DFT results

r²SCAN with HSE06 band edges predicts that a Bi monovacancy in tetragonal scheelite BiVO<sub>4</sub> in I4<sub>1</sub>/a, #88 (in the growth regime where the defect forms most readily) has a formation energy with Fermi level at valence band top (charge +3) of 2.78 eV, a formation energy with Fermi level at valence band top (charge +2) of 3.12 eV, a formation energy with Fermi level at valence band top (charge -1) of 5.69 eV and a formation energy with Fermi level at valence band top (charge -3) of 6.72 eV.
r²SCAN with HSE06 band edges predicts that Ba vacancy in cubic BaZrO3 in Pm-3m (in the growth that favours it most) has a formation energy with Fermi level at valence band top (charge +2) of 3.57 eV, a formation energy with Fermi level at valence band top (charge +1) of 3.70 eV, a formation energy with Fermi level at valence band top (charge -1) of 4.52 eV and a formation energy with Fermi level at valence band top (charge -2) of 5.04 eV.
r²SCAN with HSE06 band edges predicts that Br on the Se site in β-Ga<sub>2</sub>Se<sub>3</sub> in Cc, #9 (4a site (0.13, 0.41, 0.36), most favorable growth conditions for the defect) has a formation energy with Fermi level at valence band top (charge +1) of -0.51 eV and a formation energy with Fermi level at valence band top (charge -1) of 3.13 eV.
r²SCAN with HSE06 band edges gives O on N's site in BeGeN2 in Pna21 (site 4a at 0.07 0.12 0.37, in equilibrium with the phases into which the crystal would decompose) a formation energy with Fermi level at valence band top (charge +1) of -0.52 eV, a formation energy with Fermi level at valence band top (charge 0) of 3.39 eV and a formation energy with Fermi level at valence band top (charge -1) of 6.71 eV.
r²SCAN+rVV10 with HSE06 band edges gives an Y monovacancy in RbYS<sub>2</sub> in R-3m, #166 (in the growth regime where the defect forms most readily) (remark: further charges may be stable) a formation energy with Fermi level at valence band top (charge +3) of 1.73 eV, a formation energy with Fermi level at valence band top (charge +2) of 2.20 eV, a formation energy with Fermi level at valence band top (charge +1) of 2.59 eV, a formation energy with Fermi level at valence band top (charge 0) of 4.09 eV, a formation energy with Fermi level at valence band top (charge -1) of 5.05 eV and a formation energy with Fermi level at valence band top (charge -2) of 6.19 eV.
r²SCAN with HSE06 band edges predicts that a S monovacancy in TbSF in P4/nmm, #129 (in the growth regime where the defect forms most readily) (remark: further charges may be stable) has a formation energy with Fermi level at valence band top (charge +2) of -2.93 eV and a formation energy with Fermi level at valence band top (charge +1) of -0.96 eV.
r²SCAN with HSE06 band edges gives Er substituting for Dy in tetragonal DyPS4 in I41/acd, no. 142 (8b position, fractional coordinates 0, 0.25, 0.12, optimal growth conditions for forming the defect) (remark: further charges may be stable) a formation energy with Fermi level at valence band top (charge 0) of 0.08 eV.
r²SCAN with HSE06 band edges gives C on the O site in Ba<sub>3</sub>Nb<sub>2</sub>O<sub>2</sub>(PO<sub>4</sub>)<sub>4</sub> in P-1, #2 (Wyckoff position 2i (0.05, 0.19, 0.22), at the chemical potential limit that most favours the defect) (remark: further charges may be stable) a formation energy with Fermi level at valence band top (charge -2) of 11.54 eV.
r²SCAN with HSE06 band edges predicts that a Ta interstitial in wolframite InTaO<sub>4</sub> (in the growth regime where the defect forms most readily) (remark: further charges may be stable) has a formation energy with Fermi level at valence band top (charge -1) of 12.17 eV.
r²SCAN with HSE06 band edges predicts that Cl on O's site in Rb2Bi2(SeO3)3F2 in Cm (site 4b at 0.31 0.22 0.04, in the growth that favours it most) (remark: further charges may be stable) has a formation energy with Fermi level at valence band top (charge +1) of -0.42 eV, a formation energy with Fermi level at valence band top (charge 0) of 1.62 eV and a formation energy with Fermi level at valence band top (charge -1) of 4.24 eV.
r²SCAN with HSE06 band edges gives a Cu interstitial defect in Sb<sub>2</sub>(SO<sub>4</sub>)<sub>3</sub> in P2<sub>1</sub>/c, #14 (in the growth regime where the defect forms most readily) a formation energy with Fermi level at valence band top (charge +2) of -3.19 eV, a formation energy with Fermi level at valence band top (charge +1) of -1.31 eV, a formation energy with Fermi level at valence band top (charge 0) of 2.64 eV and a formation energy with Fermi level at valence band top (charge -1) of 6.63 eV.
r²SCAN+rVV10 with HSE06 band edges predicts that I on the Te site in wurtzite ZnTe in P6<sub>3</sub>mc, #186 (in the growth regime where the defect forms most readily) has a formation energy with Fermi level at valence band top (charge +1) of -0.35 eV, a formation energy with Fermi level at valence band top (charge 0) of 1.92 eV and a formation energy with Fermi level at valence band top (charge -1) of 3.84 eV.
r²SCAN with HSE06 band edges gives a P monovacancy in MoFe<sub>2</sub>P<sub>12</sub> in Pbcn, #60 (defect on 8d at 0.17, 0.02, 0.8, under the growth conditions where it forms most easily) a formation energy with Fermi level at valence band top (charge 0) of 2.78 eV, a formation energy with Fermi level at valence band top (charge -1) of 3.41 eV, a formation energy with Fermi level at valence band top (charge -2) of 4.12 eV and a formation energy with Fermi level at valence band top (charge -3) of 5.31 eV.
r²SCAN with HSE06 band edges gives Mg on the Ca site in cotunnite-type CaH<sub>2</sub> (in the growth regime where the defect forms most readily) a formation energy with Fermi level at valence band top (charge +2) of -1.10 eV and a formation energy with Fermi level at valence band top (charge 0) of 0.99 eV.
r²SCAN+rVV10 with HSE06 band edges gives a S interstitial in 1T-PtS<sub>2</sub> (in the growth regime where the defect forms most readily) (remark: further charges may be stable) a formation energy with Fermi level at valence band top (charge 0) of 1.97 eV.
r²SCAN with HSE06 band edges gives S on the N site in ZnAlON in Pmc2<sub>1</sub>, #26 (in equilibrium with the competing phases the host would decompose into) a formation energy with Fermi level at valence band top (charge 0) of 3.82 eV.